First-principles data

When triclinic CoPd2ZrO6 (space group #1) is calculated with r²SCAN, the formation energy is -1.61 eV per atom.
When monoclinic BaCaTi2O6 (space group #8) is calculated with GGA-PBEsol (remark: doubtful: it relaxed to a cell whose proportions differ from the given one's by over 8%), the formation energy is -3.18 eV per atom.
When hexagonal V2Ir3Pt3 (space group #187) is calculated with r²SCAN, the formation energy is -0.47 eV per atom.
When Al4As3Bi (space group P-43m) is calculated with GGA-PBEsol, the formation energy is -0.25 eV per atom.
We ran r2SCAN+rVV10 on orthorhombic Ba6PdTi2O11 (space group #71) and found that its formation energy is -3.03 eV per atom.
We ran LDA on tetragonal Al4SnSb (space group #123) and found that its formation energy is 0.19 eV per atom.
When orthorhombic FeNiB (space group #62) is calculated with r²SCAN, the formation energy is -0.26 eV per atom.
We ran MACE-MPA-0 (machine-learned potential) on tetragonal Sc2InAlN4 (space group #99) and found that its formation energy is -1.11 eV per atom.